First-principles data

La2AsS (P4/mmm); r2SCAN; wavenumber of the lowest-lying optical phonon at the Brillouin zone centre (negative if imaginary): 85.70 cm^-1; isotropically averaged linear thermal expansion coefficient (TEC) at room temperature: 9.422 ppm/°C; linear thermal expansivity normal to the c-axis at room temperature: 10.24 ppm/°C; linear thermal expansion coefficient parallel to the c axis at room temperature: 7.787 ppm/°C; mean Gruneisen parameter ⟨γ⟩ (300 K): 1.494; isobaric heat capacity at room temperature: 97.68 J/(mol K)